Calculated properties

optB88-vdW run on Hf2TiSiC4 (P3m1) finished: volume of the conventional unit cell (Z = 1) = 110.2 Å³, volume per atom = 13.78 Å³
SevenNet-0 (machine-learned potential) run on TiNb7 (P2/m) finished: volume of the conventional unit cell = 144.9 Å³, number of formula units Z = 1